Computed values

Compound; Symmetry; System; Method; Remark; Result
Mg2GeS4; Pnma; N-on-S substitution, Wyckoff 4c, x = 0.41, y = 0.25, z = 0.28; r²SCAN with HSE06 band edges; -; "N_unpaired (q = +2) 1; N_unpaired (q = +1) 0.00; N_unpaired (q = 0) 1; N_unpaired (q = -1) 0.00"
Ba3InSe4Br; I4/mcm; Se on Br's site; r²SCAN+rVV10 with HSE06 band edges; -; "N_unpaired (q = +3) 0.00; N_unpaired (q = +1) 0.00; N_unpaired (q = 0) 1; N_unpaired (q = -1) 0.00"
GaHg2AgS4; I-42m; N-on-S substitution; r²SCAN with HSE06 band edges; -; "N_unpaired (q = +3) 0.00; N_unpaired (q = +2) 1; N_unpaired (q = +1) 0.00; N_unpaired (q = 0) 1; N_unpaired (q = -1) 0.00"
Ga27As26N; P1; interstitial N; r²SCAN with HSE06 band edges; -; "N_unpaired (q = +1) 2; N_unpaired (q = 0) 1; N_unpaired (q = -1) 0.00"
antiperovskite SnCa3O; -; Ni-on-Ca substitution; r²SCAN with HSE06 band edges; further charges may be stable; "N_unpaired (q = -1) 1; N_unpaired (q = -2) 0.00"
Cu2P7; C2/m; O-on-P substitution, 8j, frac. coords. 0.12 0.34 0.17; r²SCAN with HSE06 band edges; further charges may be stable; "N_unpaired (q = 0) 1; N_unpaired (q = -1) 0.00"
Ca2Ge3O8; C2/m; Ca-on-Ge antisite defect, site multiplicity 4, Wyckoff letter h, frac. coords 0 0.26 0.5; r²SCAN with HSE06 band edges; further charges may be stable; "N_unpaired (q = -1) 1; N_unpaired (q = -2) 0.00"
ringwoodite (dimagnesium silicate); -; Mg vacancy defect; r²SCAN with HSE06 band edges; -; "N_unpaired (q = -1) 1; N_unpaired (q = -2) 0.00"
strontium metaniobate; P21/c; Nb vacancy defect, Wyckoff position 4e at (0.48, 0.03, 0.36); r²SCAN with HSE06 band edges; -; "N_unpaired (q = +1) 0.00; N_unpaired (q = 0) 1; N_unpaired (q = -5) 0.00"
Ca2ZrTiSi2O10; P-1; interstitial H; r²SCAN with HSE06 band edges; further charges may be stable; "N_unpaired (q = +1) 0.00; N_unpaired (q = 0) 1"
Sn3TiO8; Immm; Cl-on-O substitution, Wyck. pos. 8m, x/a = 0.24, y/b = 0, z/c = 0.19; r²SCAN with HSE06 band edges; further charges may be stable; "N_unpaired (q = +1) 0.00; N_unpaired (q = 0) 1"
wolframite-type magnesium molybdate; -; Mo-on-Mg antisite defect; r²SCAN with HSE06 band edges; -; "N_unpaired (q = +4) 0.00; N_unpaired (q = +3) 1; N_unpaired (q = +2) 2; N_unpaired (q = +1) 3"
strontium lanthanum gallate; I4mm; N-on-O substitution, crystallographic site 4b, atomic coordinates (0, 0.5, 0.15); r²SCAN with HSE06 band edges; further charges may be stable; "N_unpaired (q = +3) 0.00; N_unpaired (q = +2) 1; N_unpaired (q = 0) 1; N_unpaired (q = -1) 0.00"
Sc2Pr2BaO7; P42/mnm; N-on-O substitution, 8j, frac. coords. 0.31 0.31 0.29; r²SCAN with HSE06 band edges; further charges may be stable; "N_unpaired (q = +3) 2; N_unpaired (q = +2) 1; N_unpaired (q = +1) 0.00; N_unpaired (q = 0) 1; N_unpaired (q = -1) 0.00"
Zn4BeS5; I-4m2; Zn vacancy, site 4e at 0 0 0.2; r²SCAN with HSE06 band edges; further charges may be stable; "N_unpaired (q = +3) 1; N_unpaired (q = +2) 0.00; N_unpaired (q = -1) 1; N_unpaired (q = -2) 0.00"
MoHoB4; Pbam; B vacancy defect, site multiplicity 4, Wyckoff letter h, frac. coords 0.21 0.81 0.5; r²SCAN with HSE06 band edges; further charges may be stable; "N_unpaired (q = +1) 0.00; N_unpaired (q = 0) 1"
Ba2CaB2O6; C2/m; Ba vacancy defect; r²SCAN with HSE06 band edges; further charges may be stable; "N_unpaired (q = -1) 1; N_unpaired (q = -2) 0.00"
ZnTiB2O6; P21/c; N-on-O substitution, Wyckoff position 4e at (0.48, 0.54, 0.76); r²SCAN with HSE06 band edges; -; "N_unpaired (q = +1) 2; N_unpaired (q = 0) 1; N_unpaired (q = -1) 0.00"
ZnHoCsTe3; Cmcm; Mn-on-Zn substitution; r²SCAN+rVV10 with HSE06 band edges; -; "N_unpaired (q = 0) 5; N_unpaired (q = -1) 4"
kesterite ZnAg2SiSe4; -; P-on-Si substitution; r²SCAN with HSE06 band edges; -; "N_unpaired (q = +1) 0.00; N_unpaired (q = 0) 1; N_unpaired (q = -1) 0.00"
KNa2O2H; I4mm; Na vacancy defect; r²SCAN with HSE06 band edges; further charges may be stable; "N_unpaired (q = 0) 1; N_unpaired (q = -1) 0.00"
GaScCu2O4; P-3m1; Sc vacancy defect; r²SCAN with HSE06 band edges; further charges may be stable; "N_unpaired (q = -2) 1; N_unpaired (q = -3) 0.00"
TiHf3O8; P-1; Cl-on-O substitution, Wyckoff site 2i, x = 0.43, y = 0.66, z = 0.92; r²SCAN with HSE06 band edges; further charges may be stable; "N_unpaired (q = +1) 0.00; N_unpaired (q = 0) 1"
YSeO3F; P21/m; native F interstitial; r²SCAN with HSE06 band edges; -; "N_unpaired (q = +1) 0.00; N_unpaired (q = 0) 1; N_unpaired (q = -1) 0.00"